{"compound": "HgCsBr3", "space_group": "P3121, No. 152", "method": "r²SCAN+rVV10 shifted to the HSE06 gap", "computed onset energy in excess of the band gap Eg [eV]": 0.47, "direct optical absorption onset E_onset at 10 μm⁻¹ [eV]": 3.10, "α_dir(589 nm) [per μm]": 0.00, "ideal PCE at 0.5 μm absorber thickness (direct transitions only) [%]": 9.5}
{"compound": "GaRh5Zr2B2", "space_group": "P4/mbm, No. 127", "method": "r2SCAN", "worst-axis resistivity scaling figure of merit ρ0 × λ [×10⁻¹⁶ Ω m²]": 54.9}
{"compound": "Sr2CN2Cl2", "space_group": "C2/m, No. 12", "system": "substitutional La on the Sr site (La_{Sr})", "method": "r²SCAN with HSE06 band edges", "zero-phonon line for hole capture in charge state -1 [eV]": 4.28, "reorganization energy for hole capture by the q = -1 defect [eV]": 1.23, "average phonon energy for hole capture in charge state -1 [meV]": 85, "lower-bound estimate of the Huang–Rhys parameter S for hole trapping in charge state -1": 14.5, "classical barrier for nonradiative hole capture in charge state -1 [eV]": 1.88, "peak emission energy Eem for hole capture at charge -1 (if radiative) [eV]": 3.05}
{"compound": "NaV3O6", "space_group": "P-1", "method": "r²SCAN+U", "E_VBM − E_VBM(opposite spin) [eV]": 2.22, "fully spin-polarised energy range at the bottom of the conduction band [eV]": 0.91}
{"compound": "Rb2Li2HfSe4", "space_group": "C2/m", "method": "r²SCAN+rVV10", "number of electrons in occupied 4p states per Rb atom": 6.0, "DOS-weighted average of E − E_VBM over occupied Rb 4p states [eV]": -10.82, "number of electrons in occupied 5d states per Hf atom": 2.6, "number of electrons in occupied 4p states per Se atom": 5.0, "DOS-weighted average of E − E_VBM over occupied Se 4p states [eV]": -1.83}
{"compound": "ScAgTe2", "space_group": "P2/m, No. 10", "method": "r²SCAN+rVV10", "electron effective mass [m_0]": 0.60}
{"compound": "K2Se5", "space_group": "C2/m, No. 12", "method": "GW (G₀W₀@r²SCAN)", "computed band gap [eV]": 1.8}
{"compound": "SnAu6La2", "space_group": "P-3m1, No. 164", "method": "r2SCAN", "cell volume per atom [Å³ per atom]": 23}
{"compound": "Ba7AgB6O18", "space_group": "P-1, No. 2", "method": "r2SCAN", "vibrational free energy F_vib at T = 50 K [meV per atom]": 79, "vibrational free energy F_vib at T = 100 K [meV per atom]": 76, "vibrational free energy F_vib at T = 200 K [meV per atom]": 63, "vibrational free energy F_vib at T = 298 K [meV per atom]": 43, "vibrational free energy F_vib at T = 600 K [meV per atom]": -53, "vibrational free energy F_vib at T = 1000 K [meV per atom]": -232}
{"compound": "Zr4TaNbN6", "space_group": "P-6m2", "method": "r2SCAN", "magnetic moment per atom [μB per atom]": 0.0}
{"compound": "PbCdAg2O4", "space_group": "I-42m, No. 121", "method": "BEEF-vdW", "average DOS within approximately ±0.4 eV of the Fermi level [states/eV per atom]": 0.481}
{"compound": "ordered In0.25Ga0.75", "space_group": "P63/mmc, No. 194", "method": "r2SCAN", "electric field gradient Vzz at In [×10²¹ V/m²]": -1.13, "indium electric field gradient (EFG) asymmetry parameter": 0.00, "magnitude of the In quadrupole coupling constant [MHz]": 21.2, "position of the highest-frequency peak in the indium NQR spectrum [MHz]": 3.53, "electric field gradient Vzz at Ga [×10²¹ V/m²]": -1.02, "gallium electric field gradient (EFG) asymmetry parameter": 0.45}